Simulation summary

| compound | space group | case | theory | average lattice thermal conductivity at 300 K (BTE, r2SCAN) with the atomic mass of one element changed [W m⁻¹ K⁻¹] | phonon thermal conductivity κph in the highest-κ direction at 300 K, from the Boltzmann equation with r2SCAN and a modified mass for one element [W m⁻¹ K⁻¹] | smallest principal component of the lattice thermal conductivity tensor at 300 K from the Boltzmann transport equation with r²SCAN and a modified mass for one element [W m⁻¹ K⁻¹] | lattice thermal conductivity anisotropy κ_max/κ_min at 300 K with one element's mass changed (BTE, r2SCAN) | isotopically pure average lattice thermal conductivity at 300 K (r2SCAN, BTE, one element's mass changed) [W m⁻¹ K⁻¹] | average frequency-normalised phonon broadening at 300 K from Boltzmann transport in r2SCAN with a modified mass for one element [%] |
|---|---|---|---|---|---|---|---|---|---|
| tetragonal MgSb2 | I4_122 | temperature: 300, mass of: Mg, mass: 112.4 | Boltzmann equation in r2SCAN+rVV10, with Mg's mass set to 112.4 | 2.12 | 2.74 | 1.82 | 1.51 | 2.14 | 1.60 |
| tetragonal Al2WO6 | P4_2/mnm | temperature: 300, mass of: W, mass: 27.0 | Boltzmann equation in r2SCAN, with W's mass set to 27 | 21.06 | 21.93 | 20.63 | 1.06 | 21.21 | 1.31 |
| ZnAl2O4 spinel | Fd-3m | temperature: 300, mass of: Zn, mass: 38.0 | Boltzmann equation in r2SCAN, with Zn's mass set to 38 | 34.58 | 34.58 | 34.58 | 1.00 | 35.25 | 0.80 |